[r2SCAN meta-GGA] Cu3FeSe2S2 (Cmm2): volume of the unit cell (16 atoms) = 319.6 Å³
[GGA-PBEsol] Rb2NaLaF6 (I4/m): unit-cell volume (Z = 2) = 371.9 Å³, volume per atom = 18.60 Å³
[r2SCAN+rVV10] BiGeSe4 (P-1): volume of the unit cell (Z = 2) = 337.9 Å³
[r2SCAN+rVV10] Tl4V2O7·2H2O (P-1): volume of the unit cell = 291.8 Å³, number of formula units Z = 1
[r2SCAN meta-GGA] Li2RhB (P63/mmc): cell volume (Z = 2) = 110.8 Å³
[AM05] cubic perovskite barium lithium fluoride: volume of the conventional unit cell = 63.61 Å³, number of atoms in the cell = 5
[r2SCAN meta-GGA] InSc2AlN4 (I-4m2): cell volume = 177.7 Å³, number of formula units Z = 2
[r2SCAN+U] K3Mg2Ti2F13 (I4/mmm): cell volume V = 506.8 Å³, number of atoms in the cell = 40, volume per atom = 12.67 Å³
[HSE06 hybrid DFT] Mn2HfZr2S8 (C2/m): unit cell volume = 568.4 Å³, number of formula units Z = 2
[r2SCAN meta-GGA] Zn19Sn(CN2)20 (P1): unit cell volume (Z = 1) = 1055 Å³
[GGA-PBE] RhAl2B (P63/mmc): cell volume = 104.4 Å³, number of formula units Z = 2, volume per atom = 13.05 Å³
[r2SCAN meta-GGA] CaB2C2 (I4/mcm): cell volume V = 212.2 Å³, number of formula units Z = 4
[r2SCAN+U] Cu3O4 (P4/mnc): unit cell volume = 158.6 Å³, number of atoms in the cell = 14
[PET-MAD-S 1.6 (machine-learned potential)] hcp Ag (P63/mmc): unit-cell volume (2 atoms) = 34.94 Å³
[GGA-PBEsol] FeV3P4 (Pm): unit-cell volume (Z = 1) = 99.67 Å³, volume per atom = 12.46 Å³
[GGA-PBEsol] TaNb2W2 (Cmcm): unit cell volume = 333.6 Å³, number of atoms in the cell = 20
[SevenNet-l3i5 (machine-learned potential)] Pt10GeSi4 (C2/m): unit-cell volume = 484.6 Å³, number of formula units Z = 2
[r2SCAN meta-GGA] Cr4Co2CAs (P-3m1): volume of the unit cell (8 atoms) = 87.82 Å³
[r2SCAN meta-GGA] antiperovskite Ca3AuN: conventional cell volume = 110.9 Å³, number of formula units Z = 1
[r2SCAN meta-GGA] Tm3Rh4Cd (R-3m): volume of the conventional unit cell (hexagonal axes) = 432.7 Å³, number of formula units Z = 3
[GGA-PBEsol] Sr2Ca4SeTe5 (C2/m): unit cell volume = 760.7 Å³, number of atoms in the cell = 24
[GGA-PBEsol] Mg2CdZnO4 (I-42m): unit cell volume = 204.6 Å³, number of formula units Z = 2
[PBE+D3(BJ)] GePN3 (Amm2): unit-cell volume = 118.6 Å³, number of atoms in the cell = 10
[r2SCAN meta-GGA] Ca3PtIn3Si2 (P-62m): unit cell volume (9 atoms) = 202.4 Å³
[r2SCAN meta-GGA] Ti2GaSb3 (P-4m2): unit cell volume = 121.7 Å³, number of formula units Z = 1, volume per atom = 20.28 Å³
[DFT-LDA] Mg4Bi2O (I4/mmm): cell volume (Z = 2) = 273.1 Å³, volume per atom = 19.51 Å³
[r2SCAN meta-GGA] chalcopyrite BeSiAs2 (I-42d): unit-cell volume (16 atoms) = 302.9 Å³, volume per atom = 18.93 Å³
[HSE06 hybrid DFT] Ag2HgO2 (Ibam): unit cell volume (Z = 4) = 427.0 Å³
[HSE06 hybrid DFT] BaAuZn (Cmcm): cell volume (12 atoms) = 344.7 Å³, volume per atom = 28.73 Å³
[MACE-MPA-0 (machine-learned potential)] Co4HfZrSi3Ge (Amm2): unit cell volume (20 atoms) = 275.5 Å³, volume per atom = 13.78 Å³
[r2SCAN meta-GGA] Ca5Pb3 (P63mc): unit cell volume (48 atoms) = 1599 Å³, volume per atom = 33.31 Å³
[GGA-PBEsol] Ti5Co11 (P4mm): unit-cell volume = 184.0 Å³, number of formula units Z = 1